Calculated properties

Crystal; Space group; Method; v_t (polycrystal) [km/s]; Debye temperature Θ_D from the average sound velocity [K]
ScNbO4; C2/m; DFT (r2SCAN); 3.656; 510.9
ordered Cd₀.₂₅Zn₀.₂₅Hg₀.₅Se₀.₂₅Te₀.₇₅; Cm; N12; 1.538; 162.0
PdMn; P4/mmm; DFT (PBEsol); 2.861; 394.3
RhNiSi₃Ge; P2/m; PET-OMat-S (machine-learned potential); 2.144; 294.1
ordered In₀.₄Ga₀.₄Al₀.₂P; I4̄m2; DFT (r2SCAN); 3.329; 391.2
AuSb; P2₁/m; DFT (PBEsol); 1.434; 172.6
Y2Sc2InN5; C2/m; MACE-MPA-0 (machine-learned potential); 4.550; 636.5
ordered VCoSi₀.₇₅Ge₀.₂₅; P4̄3m; DFT (PBEsol); 4.136; 583.2
ordered Hg₀.₂₅Zn₀.₇₅Te₀.₂₅S₀.₇₅; Cm; DFT (PBEsol); 2.111; 248.8